DFT results

crystal	space group	functional	energy separation between the two highest valence bands [eV]
Ag2 Ca1 Ge1 Se4	I222	r2SCAN+rVV10	1.73
Rb2C2O4	P21/c	DFT-r2SCAN	0.00
Li3 S4 Ta1	P-43m	r2SCAN+rVV10	0.00
As1 Be2 H2 Rb1	Cmcm	DFT-r2SCAN	0.06
C₅H₃NO₅	C2/c	r2SCAN+rVV10	0.00
Ag1 Cs1 Hg1 Se2	Cmme	r2SCAN+rVV10	0.26
Ac6WO12	R-3	DFT-r2SCAN	0.00
copper(I) sulfate	Fddd	r2SCAN+rVV10	0.00